Simulation summary

CuMn2Te3 [Imm2], double counting: fixed, bands: r2scan, kelvin: 600, wavelength: 5000 / r²SCAN+DMFT at 600 K with no U on the anions and a fixed double counting / PM-phase bandgap E_g in the DMFT calculation of optical spectra: 0.0 eV / reflectance at a wavelength of 5000 nm from dynamical mean-field theory: 76 % / optical absorption coefficient α at λ = 5000 nm (DMFT): 17.5 per μm / DMFT optical conductivity integrated up to 0.5 eV, normalized to the band-structure value: 70 % / solar absorptance α_s of a planar surface (DMFT): 63 % / T_vis of a 10 nm metal film from DMFT: 52 %
O3-NaTiO2 [R-3m], double counting: following, bands: r2scan, kelvin: 600, wavelength: 633 / r²SCAN+DMFT at 600 K with no U on the anions / PM-phase bandgap E_g in the DMFT calculation of optical spectra: 0.0 eV / reflectance at a wavelength of 633 nm from dynamical mean-field theory: 15 % / optical absorption coefficient α at λ = 633 nm (DMFT): 5.5 per μm / DMFT optical conductivity integrated up to 0.5 eV, normalized to the band-structure value: 69 % / solar absorptance α_s of the smooth metallic surface (DMFT): 69 % / light transmittance τ_v (10 nm film, DMFT): 94 %